{"formula": "Pd7Sr3Sb2", "sg": "#10", "xc": "r²SCAN", "energy above hull [meV/atom]": 65, "cohesive energy [eV/atom]": 3.95, "states at Fermi level [per eV per atom]": 0.36, "unenhanced Sommerfeld coefficient [mJ/(mol K²)]": 10.2, "density [g/cm³]": 7.66, "formation energy with spin-orbit coupling [eV/atom]": -0.678}
{"formula": "NiCa3P4", "sg": "#71", "xc": "r²SCAN", "energy above hull [meV/atom]": 79, "cohesive energy [eV/atom]": 4.09, "states at Fermi level [per eV per atom]": 0.23, "unenhanced Sommerfeld coefficient [mJ/(mol K²)]": 4.40, "density [g/cm³]": 3.02}
{"formula": "PtFe5", "sg": "#65", "xc": "r²SCAN", "energy above hull [meV/atom]": 0.0, "cohesive energy [eV/atom]": 4.99, "states at Fermi level [per eV per atom]": 0.38, "unenhanced Sommerfeld coefficient [mJ/(mol K²)]": 5.34, "density [g/cm³]": 10.47, "formation energy with spin-orbit coupling [eV/atom]": -0.160}
{"formula": "V6GeSb", "sg": "Pm-3", "xc": "r²SCAN", "energy above hull [meV/atom]": 16, "cohesive energy [eV/atom]": 4.62, "states at Fermi level [per eV per atom]": 1.00, "unenhanced Sommerfeld coefficient [mJ/(mol K²)]": 18.96, "density [g/cm³]": 7.39, "formation energy with spin-orbit coupling [eV/atom]": -0.314}
{"formula": "Bi2InLa", "sg": "#123", "xc": "r2SCAN+rVV10", "energy above hull [meV/atom]": 30, "cohesive energy [eV/atom]": 3.63, "states at Fermi level [per eV per atom]": 0.53, "unenhanced Sommerfeld coefficient [mJ/(mol K²)]": 5.00, "density [g/cm³]": 9.43, "formation energy with spin-orbit coupling [eV/atom]": -0.650}
{"formula": "AlTi2Hf3", "sg": "#65", "xc": "r²SCAN", "energy above hull [meV/atom]": 59, "cohesive energy [eV/atom]": 5.47, "states at Fermi level [per eV per atom]": 0.79, "unenhanced Sommerfeld coefficient [mJ/(mol K²)]": 11.10, "density [g/cm³]": 9.27, "formation energy with spin-orbit coupling [eV/atom]": -0.135}
{"formula": "InCu2RhSc4", "sg": "#166", "xc": "r²SCAN", "energy above hull [meV/atom]": 32, "cohesive energy [eV/atom]": 4.49, "states at Fermi level [per eV per atom]": 0.60, "unenhanced Sommerfeld coefficient [mJ/(mol K²)]": 11.36, "density [g/cm³]": 5.96}
{"formula": "In6NiLa", "sg": "#123", "xc": "r²SCAN", "energy above hull [meV/atom]": 52, "cohesive energy [eV/atom]": 3.20, "states at Fermi level [per eV per atom]": 0.28, "unenhanced Sommerfeld coefficient [mJ/(mol K²)]": 5.36, "density [g/cm³]": 7.58}
{"formula": "ZnSc2Y", "sg": "#71", "xc": "r²SCAN", "energy above hull [meV/atom]": 48, "cohesive energy [eV/atom]": 3.59, "states at Fermi level [per eV per atom]": 1.06, "unenhanced Sommerfeld coefficient [mJ/(mol K²)]": 9.96, "density [g/cm³]": 4.26}
{"formula": "Ga4NiSc5", "sg": "#123", "xc": "r²SCAN", "energy above hull [meV/atom]": 59, "cohesive energy [eV/atom]": 4.22, "states at Fermi level [per eV per atom]": 0.43, "unenhanced Sommerfeld coefficient [mJ/(mol K²)]": 10.1, "density [g/cm³]": 5.18}
{"formula": "Cr4Mo3", "sg": "#139", "xc": "r²SCAN", "energy above hull [meV/atom]": 152, "cohesive energy [eV/atom]": 4.25, "states at Fermi level [per eV per atom]": 0.25, "unenhanced Sommerfeld coefficient [mJ/(mol K²)]": 4.06, "density [g/cm³]": 8.38}
{"formula": "Zn4Pd15Nb", "sg": "#123", "xc": "r²SCAN", "energy above hull [meV/atom]": 54, "cohesive energy [eV/atom]": 4.05, "states at Fermi level [per eV per atom]": 0.89, "unenhanced Sommerfeld coefficient [mJ/(mol K²)]": 41.8, "density [g/cm³]": 11.03}
{"formula": "Zn3Co2La", "sg": "#51", "xc": "r²SCAN", "energy above hull [meV/atom]": 134, "cohesive energy [eV/atom]": 3.09, "states at Fermi level [per eV per atom]": 0.48, "unenhanced Sommerfeld coefficient [mJ/(mol K²)]": 6.78, "density [g/cm³]": 7.57}
{"formula": "Nb6GaSb", "sg": "Pm-3", "xc": "r²SCAN", "energy above hull [meV/atom]": 43, "cohesive energy [eV/atom]": 5.78, "states at Fermi level [per eV per atom]": 1.20, "unenhanced Sommerfeld coefficient [mJ/(mol K²)]": 22.64, "density [g/cm³]": 8.70, "formation energy with spin-orbit coupling [eV/atom]": -0.279}
{"formula": "AlGaMgSc", "sg": "#47", "xc": "r²SCAN", "energy above hull [meV/atom]": 28, "cohesive energy [eV/atom]": 3.47, "states at Fermi level [per eV per atom]": 0.28, "unenhanced Sommerfeld coefficient [mJ/(mol K²)]": 2.60, "density [g/cm³]": 3.79}
{"formula": "FeNb2Si2", "sg": "#71", "xc": "r²SCAN", "energy above hull [meV/atom]": 15, "cohesive energy [eV/atom]": 5.96, "states at Fermi level [per eV per atom]": 0.49, "unenhanced Sommerfeld coefficient [mJ/(mol K²)]": 5.70, "density [g/cm³]": 6.90}
{"formula": "ZnRhSr2N", "sg": "#123", "xc": "r²SCAN", "energy above hull [meV/atom]": 102, "cohesive energy [eV/atom]": 3.54, "states at Fermi level [per eV per atom]": 0.35, "unenhanced Sommerfeld coefficient [mJ/(mol K²)]": 4.15, "density [g/cm³]": 5.39}
{"formula": "NbZr2Mg", "sg": "#12", "xc": "r²SCAN", "energy above hull [meV/atom]": 77, "cohesive energy [eV/atom]": 4.82, "states at Fermi level [per eV per atom]": 0.88, "unenhanced Sommerfeld coefficient [mJ/(mol K²)]": 8.28, "density [g/cm³]": 5.72}
{"formula": "Zn2Pt4Ni3", "sg": "#12", "xc": "r²SCAN", "energy above hull [meV/atom]": 46, "cohesive energy [eV/atom]": 4.70, "states at Fermi level [per eV per atom]": 0.55, "unenhanced Sommerfeld coefficient [mJ/(mol K²)]": 11.61, "density [g/cm³]": 15.02, "formation energy with spin-orbit coupling [eV/atom]": -0.283}
{"formula": "PtMo", "sg": "#123", "xc": "r²SCAN", "energy above hull [meV/atom]": 66, "cohesive energy [eV/atom]": 5.94, "states at Fermi level [per eV per atom]": 0.56, "unenhanced Sommerfeld coefficient [mJ/(mol K²)]": 2.62, "density [g/cm³]": 15.91, "formation energy with spin-orbit coupling [eV/atom]": -0.279, "lab value": "PtMo (phase not stated): density 15.7 g/cm³ (approximate)"}
{"formula": "Pu2MnK3Se6", "sg": "#12", "xc": "r2SCAN+rVV10", "energy above hull [meV/atom]": 27, "cohesive energy [eV/atom]": 4.05, "states at Fermi level [per eV per atom]": 0.29, "unenhanced Sommerfeld coefficient [mJ/(mol K²)]": 8.2, "density [g/cm³]": 5.57, "formation energy with spin-orbit coupling [eV/atom]": -1.560}
{"formula": "NiLaAs2", "sg": "#119", "xc": "r²SCAN", "energy above hull [meV/atom]": 42, "cohesive energy [eV/atom]": 4.61, "states at Fermi level [per eV per atom]": 0.41, "unenhanced Sommerfeld coefficient [mJ/(mol K²)]": 3.84, "density [g/cm³]": 7.03}
{"formula": "SrIrGaSn", "sg": "R3m", "xc": "r²SCAN", "energy above hull [meV/atom]": 89, "cohesive energy [eV/atom]": 4.32, "states at Fermi level [per eV per atom]": 0.63, "unenhanced Sommerfeld coefficient [mJ/(mol K²)]": 5.92, "density [g/cm³]": 8.06, "formation energy with spin-orbit coupling [eV/atom]": -0.562}
{"formula": "HfNb2Ru5B2", "sg": "Cmmm", "xc": "r²SCAN", "energy above hull [meV/atom]": 0.0, "cohesive energy [eV/atom]": 6.93, "states at Fermi level [per eV per atom]": 0.23, "unenhanced Sommerfeld coefficient [mJ/(mol K²)]": 5.4, "density [g/cm³]": 10.99, "formation energy with spin-orbit coupling [eV/atom]": -0.623}